Within PET-MAD-S 1.6 (machine-learned potential), Au2Ag8InSn [P-1, No. 2] is found to have a volume of the conventional unit cell (12 atoms) of 219.8 Å³.
AlSbF6 [R-3, No. 148] was studied in r²SCAN+rVV10, where its volume of the conventional unit cell (hexagonal axes) equals 309.1 Å³ and its number of formula units Z equals 3.
Sr2ZnSbAs [Cmc21, No. 36] was studied in r²SCAN+rVV10, where its volume of the conventional unit cell (20 atoms) equals 584.2 Å³.
Al5P3As2 [R3m, No. 160] was studied in GFN1-xTB (tight binding), where its volume of the conventional unit cell (hexagonal axes) equals 643.6 Å³, its number of formula units Z equals 3 and its volume per atom equals 21.45 Å³.
WRh5 [Cmmm, No. 65] was studied in r2SCAN meta-GGA, where its volume of the conventional unit cell equals 168.0 Å³ and its number of atoms in the cell equals 12.
Sr8AuN4 [R-3m] was studied in r2SCAN meta-GGA, where its volume of the conventional unit cell (hexagonal axes) equals 1117 Å³ and its number of atoms in the cell equals 39.
LiMnF3 [P21, No. 4] was studied in r2SCAN meta-GGA, where its volume of the conventional unit cell (40 atoms) equals 467.6 Å³.
SrTi2B2O7 [R32] was studied in MACE-MPA-0+D3(BJ) (machine-learned potential), where its volume of the conventional unit cell (hexagonal axes) equals 569.1 Å³, its number of atoms in the cell equals 36 and its volume per atom equals 15.81 Å³.
Ag3Fe2O5 [P-1] was studied in r²SCAN+U, where its volume of the conventional unit cell equals 256.4 Å³ and its number of formula units Z equals 2.
Within GGA-PBE, Hf2MoRe3 [P63/mmc, No. 194] is found to have a volume of the conventional unit cell (Z = 2) of 211.0 Å³.
C14 TiZn2 [P63/mmc, No. 194] was studied in BLYP, where its volume of the conventional unit cell equals 184.0 Å³ and its number of formula units Z equals 4.
In2GeTe4 [C2/m, No. 12] was studied in MACE-MPA-0 (machine-learned potential), where its volume of the conventional unit cell (Z = 2) equals 432.0 Å³ and its volume per atom equals 30.85 Å³.
YScTa2O8 [Cm, No. 8] was studied in SevenNet-0 (machine-learned potential), where its volume of the conventional unit cell equals 321.9 Å³ and its number of formula units Z equals 2.
ordered MgTe0.5S0.5 [R3m, No. 160] was studied in r²SCAN+rVV10, where its volume of the conventional unit cell (hexagonal axes, 12 atoms) equals 330.8 Å³.
Within r2SCAN meta-GGA, ordered Cs0.5Rb0.5NbN2 [F-43m, No. 216] is found to have a volume of the conventional unit cell of 698.9 Å³, a number of atoms in the cell of 32 and a volume per atom of 21.84 Å³.
Within r2SCAN meta-GGA, TaPt2 [I4/mmm, No. 139] is found to have a volume of the conventional unit cell of 96.90 Å³, a number of atoms in the cell of 6 and a volume per atom of 16.15 Å³.